Simulation summary

With PBE, we obtain for ordered CsGeCl$_{1.5}$I$_{1.5}$ (P$\bar{4}$m2, #115) a cell volume of 377.4 Å³ and a number of atoms in the cell of 10.
Calculations on FeNiS$_{2}$ (Fd$\bar{3}$m, #227) with LDA yield a volume of the unit cell of 804.8 Å³ and a number of formula units Z of 16.
With r²SCAN+rVV10, we obtain for CsK3Na2As2 (P3m1) a volume of the unit cell of 269.8 Å³ and a number of formula units Z of 1.
With GAM, we obtain for ordered InP$_{0.25}$As$_{0.25}$Sb$_{0.5}$ (R3m, #160) a unit cell volume (hexagonal axes, 24 atoms) of 802.8 Å³.
Calculations on PtCuAl$_{2}$ (Fm$\bar{3}$m, #225) with GAM yield a cell volume V of 224.7 Å³ and a number of atoms in the cell of 16.
With RPBE, we obtain for TiTaWAl$_{9}$ (Fmm2, #42) a unit cell volume (Z = 4) of 755.3 Å³.
Calculations on Rb$_{4}$La$_{4}$Ta$_{7}$ReO$_{28}$ (P1, #1) with r²SCANh yield a unit cell volume (44 atoms) of 670.1 Å³.
Calculations on InMoN$_{2}$ (R$\bar{3}$m, #166) with r²SCAN yield a unit cell volume (hexagonal axes, 12 atoms) of 158.4 Å³.
Calculations on Zr3NbZn2 (P4/mmm) with r²SCAN-L yield a volume of the conventional unit cell (6 atoms) of 115.2 Å³ and a volume per atom of 19.20 Å³.
With PBEsol, we obtain for YSc$_{2}$GaAlN$_{5}$ (Cm, #8) a unit cell volume of 221.3 Å³ and a number of atoms in the cell of 20.
With r²SCAN, we obtain for Sc$_{2}$ZrN$_{3}$ (P$\bar{3}$m1, #164) a volume of the unit cell (Z = 1) of 69.56 Å³.
Calculations on GdCd$_{4}$O(BO$_{3}$)$_{3}$ (Cm, #8) with vdW-DF3-opt2 yield a volume of the unit cell (36 atoms) of 434.2 Å³ and a volume per atom of 12.06 Å³.
With PBEsol, we obtain for VNi3Se4 (Ima2) a conventional cell volume of 573.5 Å³ and a number of atoms in the cell of 32.
Calculations on Hg$_{2}$STe (P3m1, #156) with PET-OMAD-S (machine-learned potential) yield a cell volume of 119.5 Å³, a number of formula units Z of 1 and a volume per atom of 29.87 Å³.
With PBEsol, we obtain for SrCaSbI (P4/mmm, #123) a cell volume of 137.9 Å³ and a number of formula units Z of 1.
Calculations on Si$_{2}$CGe (P3m1, #156) with MACE-MPA-0 (machine-learned potential) (remark: doubtful: it relaxed to a cell whose proportions differ from the given one's by over 8%) yield a unit cell volume (Z = 1) of 58.63 Å³ and a volume per atom of 14.66 Å³.